With r2SCAN, we obtain for BaCaPt10 (Pmmm) a volume of the conventional unit cell (12 atoms) of 225.2 Å³.
With r2SCAN, we obtain for CrP (P-6m2) a volume of the conventional unit cell (Z = 1) of 24.18 Å³.
With r2SCAN, we obtain for NaZnAlAs2 (P3m1) a unit cell volume (Z = 1) of 106.6 Å³.
Calculations on Pb2SnF6 (Imm2) with r2SCAN yield a volume of the unit cell of 314.1 Å³ and a number of atoms in the cell of 18.
Calculations on 1T-VS2 (P-3m1) with r2SCAN yield a unit cell volume (Z = 1) of 55.44 Å³ and a volume per atom of 18.48 Å³.
Calculations on CdSnAs2 (P-4m2) with LDA yield a unit-cell volume (4 atoms) of 107.9 Å³ and a volume per atom of 26.98 Å³.
Calculations on 24R-SiC (R3m) with SevenNet-0+D3(BJ) (machine-learned potential) yield a unit cell volume (hexagonal axes, Z = 24) of 492.9 Å³.
With rev-vdW-DF2, we obtain for Sn2Ge2SSe3 (Pm) a conventional cell volume of 199.6 Å³ and a number of formula units Z of 1.
Calculations on MoGe (P213) with PBE yield a unit cell volume of 124.8 Å³ and a number of formula units Z of 4.
With PET-MAD-S 1.6 (machine-learned potential), we obtain for BaB2SiSe6 (P1) a unit cell volume (Z = 1) of 227.7 Å³.
With PBEsol, we obtain for YPt3H (P63/mmc) a cell volume V of 143.1 Å³ and a number of atoms in the cell of 10.
Calculations on LaMnSi (P4/nmm) with r2SCAN+D3(BJ) yield a cell volume of 125.6 Å³ and a number of atoms in the cell of 6.